{"formula": "CaLa2Y2", "sg": "R-3m", "xc": "r2SCAN meta-GGA", "interband ε2 (3 eV)": 7.9, "interband ε2 (5 eV)": 2.3}
{"formula": "AuRu₄Ti₅", "sg": "P4/mmm, No. 123", "xc": "r2SCAN meta-GGA", "interband ε2 (3 eV)": 26, "interband ε2 (5 eV)": 13}
{"formula": "MnHf₂B₂", "sg": "P4/mbm, No. 127", "xc": "r2SCAN meta-GGA", "interband ε2 (0.5 eV)": 39, "interband ε2 (0.75 eV)": 35, "interband ε2 (1 eV)": 28, "interband ε2 (1.25 eV)": 18, "interband ε2 (1.5 eV)": 16, "interband ε2 (2 eV)": 19}
{"formula": "Sr2Ni4Sb3As", "sg": "P-4m2", "xc": "r2SCAN meta-GGA", "interband ε2 (3 eV)": 6.9, "interband ε2 (5 eV)": 6.9}
{"formula": "L21 GaTaCo₂", "xc": "r2SCAN meta-GGA", "interband ε2 (3 eV)": 30, "interband ε2 (5 eV)": 13}
{"formula": "In₂Sc₆C", "sg": "Fm3̄m, No. 225", "xc": "r2SCAN meta-GGA", "interband ε2 (3 eV)": 13, "interband ε2 (5 eV)": 12}
{"formula": "Ga₃Pd₄MgCa₂", "sg": "P4̄m2, No. 115", "xc": "r2SCAN meta-GGA", "interband ε2 (0.5 eV)": 129, "interband ε2 (0.75 eV)": 53, "interband ε2 (1 eV)": 36, "interband ε2 (1.25 eV)": 30, "interband ε2 (1.5 eV)": 22, "interband ε2 (2 eV)": 12}
{"formula": "ordered Cr₂Ga₀.₅Al₀.₅", "sg": "P4/mmm, No. 123", "xc": "r2SCAN meta-GGA", "interband ε2 (0.5 eV)": 18, "interband ε2 (0.75 eV)": 19, "interband ε2 (1 eV)": 21, "interband ε2 (1.25 eV)": 27, "interband ε2 (1.5 eV)": 27, "interband ε2 (2 eV)": 21}
{"formula": "AuPt₅Fe₄", "sg": "P4/mmm, No. 123", "xc": "r2SCAN meta-GGA", "interband ε2 (3 eV)": 15, "interband ε2 (5 eV)": 6.4}
{"formula": "CoYSi", "sg": "P4/nmm, No. 129", "xc": "r2SCAN meta-GGA", "interband ε2 (0.5 eV)": 51, "interband ε2 (0.75 eV)": 39, "interband ε2 (1 eV)": 29, "interband ε2 (1.25 eV)": 21, "interband ε2 (1.5 eV)": 17, "interband ε2 (2 eV)": 15}
{"formula": "InAuPd₂", "sg": "Pmma, No. 51", "xc": "r2SCAN meta-GGA", "interband ε2 (0.5 eV)": 48, "interband ε2 (0.75 eV)": 36, "interband ε2 (1 eV)": 24, "interband ε2 (1.25 eV)": 20, "interband ε2 (1.5 eV)": 17, "interband ε2 (2 eV)": 15}
{"formula": "Al₄Au₂Sr₃", "sg": "C2/m, No. 12", "xc": "r2SCAN meta-GGA", "interband ε2 (3 eV)": 8.1, "interband ε2 (5 eV)": 4.2}